At the DFT (LDA) level, ordered TiPtSn0.75Si0.25 in #215 shows an energy relative to the composition-weighted average of TiPtSn and TiPtSi in their F-43m forms of 11.04 meV atom⁻¹ and a mh* (harmonic average over directions) of 0.759 m0.